Computed values

Within r²SCAN, Li4MoO5 (P-1) (300 K) is found to have a cubic anharmonicity of the forces at classical thermal amplitudes as a percentage of the harmonic term of 17, a four-phonon share of heat-carrying phonon scattering in per cent of 16 and a coherences' conductivity κ_C as a percentage of total lattice thermal conductivity of 27. Cu2ZnSnS4 (I-42m) (600 K) was studied in r²SCAN, where its cubic anharmonicity of the forces at classical thermal amplitudes as a percentage of the harmonic term equals 30, its four-phonon share of heat-carrying phonon scattering in per cent equals 31 and its coherences' conductivity κ_C as a percentage of total lattice thermal conductivity equals 5. Cd3Se2S (Cc) (300 K) was studied in r²SCAN+rVV10, where its cubic anharmonicity of the forces at classical thermal amplitudes as a percentage of the harmonic term equals 24 and its four-phonon share of heat-carrying phonon scattering in per cent equals 39. Within r²SCAN+rVV10, ordered Mg0.5Zn0.5SnAs2 (I-4) (300 K) is found to have a cubic anharmonicity of the forces at classical thermal amplitudes as a percentage of the harmonic term of 18, a four-phonon share of heat-carrying phonon scattering in per cent of 11 and a coherences' conductivity κ_C as a percentage of total lattice thermal conductivity of 1. Within r²SCAN+rVV10, TeSe3O (P1) (300 K) is found to have a cubic anharmonicity of the forces at classical thermal amplitudes as a percentage of the harmonic term of 18, a four-phonon share of heat-carrying phonon scattering in per cent of 14 and a coherences' conductivity κ_C as a percentage of total lattice thermal conductivity of 26. Within r²SCAN+rVV10, NaGaTe2 (I4/mcm) (300 K) is found to have a cubic anharmonicity of the forces at classical thermal amplitudes as a percentage of the harmonic term of 22, a four-phonon share of heat-carrying phonon scattering in per cent of 27 and a coherences' conductivity κ_C as a percentage of total lattice thermal conductivity of 10. Within r²SCAN, CuIn5S8 (F-43m) (600 K) is found to have a cubic anharmonicity of the forces at classical thermal amplitudes as a percentage of the harmonic term of 28, a four-phonon share of heat-carrying phonon scattering in per cent of 17 and a coherences' conductivity κ_C as a percentage of total lattice thermal conductivity of 18. Within r²SCAN, CaF2 (Fm-3m) (at 300 K) is found to have a cubic anharmonicity of the forces at classical thermal amplitudes as a percentage of the harmonic term of 19, a four-phonon share of heat-carrying phonon scattering in per cent of 12 and a coherences' conductivity κ_C as a percentage of total lattice thermal conductivity of 5. Within r²SCAN, Mg6HfS8 (Fm-3m) (300 K) is found to have a cubic anharmonicity of the forces at classical thermal amplitudes as a percentage of the harmonic term of 18, a four-phonon share of heat-carrying phonon scattering in per cent of 9 and a coherences' conductivity κ_C as a percentage of total lattice thermal conductivity of 16. Within r²SCAN, 9R perovskite BaSiO3 (300 K) is found to have a cubic anharmonicity of the forces at classical thermal amplitudes as a percentage of the harmonic term of 12, a four-phonon share of heat-carrying phonon scattering in per cent of 6 and a coherences' conductivity κ_C as a percentage of total lattice thermal conductivity of 15. Within r²SCAN+U, NiPtO4 (Cmmm) (at 300 K) is found to have a cubic anharmonicity of the forces at classical thermal amplitudes as a percentage of the harmonic term of 13, a four-phonon share of heat-carrying phonon scattering in per cent of 5 and a coherences' conductivity κ_C as a percentage of total lattice thermal conductivity of 0.00. Within r²SCAN+rVV10, ordered K2NaSb0.5As0.5 (P-6m2) (300 K) is found to have a cubic anharmonicity of the forces at classical thermal amplitudes as a percentage of the harmonic term of 23, a four-phonon share of heat-carrying phonon scattering in per cent of 10 and a coherences' conductivity κ_C as a percentage of total lattice thermal conductivity of 15. MgAlCrS4 (Imma) (at 300 K) was studied in r²SCAN, where its cubic anharmonicity of the forces at classical thermal amplitudes as a percentage of the harmonic term equals 17, its four-phonon share of heat-carrying phonon scattering in per cent equals 4 and its coherences' conductivity κ_C as a percentage of total lattice thermal conductivity equals 2. Within r²SCAN, Ca2MnAs2 (Cmc21) (at 300 K) is found to have a cubic anharmonicity of the forces at classical thermal amplitudes as a percentage of the harmonic term of 19, a four-phonon share of heat-carrying phonon scattering in per cent of 5 and a coherences' conductivity κ_C as a percentage of total lattice thermal conductivity of 4. Pr3UO6Cl3 (P63/m) (600 K) was studied in r²SCAN, where its cubic anharmonicity of the forces at classical thermal amplitudes as a percentage of the harmonic term equals 19, its four-phonon share of heat-carrying phonon scattering in per cent equals 12 and its coherences' conductivity κ_C as a percentage of total lattice thermal conductivity equals 42. YZnSbO (P4/nmm) (600 K) was studied in r²SCAN, where its cubic anharmonicity of the forces at classical thermal amplitudes as a percentage of the harmonic term equals 27, its four-phonon share of heat-carrying phonon scattering in per cent equals 20 and its coherences' conductivity κ_C as a percentage of total lattice thermal conductivity equals 16.